r²SCAN+rVV10 gives Sc2CO (space group R-3m) a conventional cell volume (hexagonal axes) of 322.8 Å³ and a number of formula units Z of 6. r2SCAN predicts that In2AgSb (space group Amm2) has a conventional cell volume (8 atoms) of 228.6 Å³ and a volume per atom of 28.57 Å³. SevenNet-l3i5 (machine-learned potential) predicts that VFeNiZn3 (space group I4/mmm) has a conventional cell volume (24 atoms) of 308.1 Å³. SevenNet-l3i5 (machine-learned potential) gives CaLaAsSe (space group R3m) a conventional cell volume (hexagonal axes) of 341.2 Å³ and a number of atoms in the cell of 12. r²SCAN+D3(BJ) predicts that α-ScHO2 (space group Pnma) has a conventional cell volume of 156.7 Å³ and a number of atoms in the cell of 16. LDA gives 8H-ZnS a conventional cell volume (Z = 8) of 303.3 Å³. MACE-MPA-0 (machine-learned potential) predicts that LiGaO2 (space group P41212) has a conventional cell volume (16 atoms) of 187.5 Å³. r2SCAN predicts that MgIrSb (space group F-43m) has a conventional cell volume (12 atoms) of 240.3 Å³ and a volume per atom of 20.03 Å³. PET-OMat-S (machine-learned potential) gives Ti2W4CN5 (space group P3m1) a conventional cell volume of 123.1 Å³ and a number of atoms in the cell of 12. r²SCAN-L predicts that Ca3PClI2 (space group P4/mmm) has a conventional cell volume of 215.8 Å³ and a number of atoms in the cell of 7. r2SCAN predicts that InAl3As4 (space group Pmn21) has a conventional cell volume of 385.9 Å³ and a number of formula units Z of 2. revTPSS predicts that VRe (space group Imma) has a conventional cell volume (8 atoms) of 109.3 Å³ and a volume per atom of 13.66 Å³. PBEsol gives Sr2Ga3Al4Si (space group P-4m2) a conventional cell volume of 206.7 Å³ and a number of formula units Z of 1. SG4 predicts that Ta3CoBi (space group P21/m) has a conventional cell volume of 181.5 Å³ and a number of formula units Z of 2. PET-MAD-S 1.6 (machine-learned potential) predicts that AlPd2Cu (space group P4/mmm) has a conventional cell volume (4 atoms) of 54.65 Å³. PBEsol gives PdPt2Co3O6 (space group C2/m) a conventional cell volume (24 atoms) of 242.0 Å³.